- intermetallic Zr2TiZn3, film, in (101) orientation,, ~12 Å slab cut parallel to the {310} planes of the cubic parent structure: PBEsol+DMFT largest lasting moment of a d shell in the paramagnet 0.534 μB, largest instantaneous moment of a d shell 1.808 μB, mass enhancement of the quasiparticles 1.167
- V2MoIn (P4/mmm): r2SCAN meta-GGA nearest neighbours (V–Mo) 2.63 Å, nearest neighbours (V–In) 2.88 Å
- cadmium zinc telluride CdZnTe2 (I-42d): HSE06 hybrid DFT calculated least direct gap 1.85 eV
- intermetallic RhCo5Ni2 (Pmmn): DFT (PBEsol) net moment 1.33 μB/atom
- VF2 (P42/mnm), at 300 K: r²SCAN+U frequency below which heat is carried in 100 nm grains (50%) 118 cm-1, frequency below which heat is carried in 100 nm grains (90%) 228 cm-1
- yttrium nickel fluoride YNi2F7 (P21/c): r²SCAN+U volume 11.7 Å³/atom
- tetragonal WSi2 (I4/mmm), holes: HSE06 + SOC Seebeck coefficient at 900 K (doping 1e+18 per cm³) 0 μV/K, Seebeck coefficient at 900 K (doping 1e+19 per cm³) 0 μV/K, Seebeck coefficient at 900 K (doping 1e+20 per cm³) 1 μV/K, Seebeck coefficient at 900 K (doping 1e+21 per cm³) 8 μV/K
- K3CuNi2F9 (C2/m): r²SCAN+U distance to the next valence band of its spin 0.46 eV
- Al4C4Si (P63mc): r2SCAN meta-GGA powder d 4.37 pm/V, largest d with pump and harmonic polarised alike 10.0 pm/V, Miller ratio 0.019 pm/V
- C2GdKO6(01-11) (P3m1): r2SCAN meta-GGA (remark: perhaps lowered by a distortion) surface energy 0.45 J/m2
- glassy Si0.91Al0.09O0.22N1.156: r2SCAN meta-GGA (remark: a learned potential made the glass) static dielectric constant 8.090
- β-Mg2O7V2, biaxial ε_∥ = -3%, (001) plane: HSE06 hybrid DFT longest distance from O to its first shell of neighbours 1.796 Å, strain normal to the (001) plane 4.316 %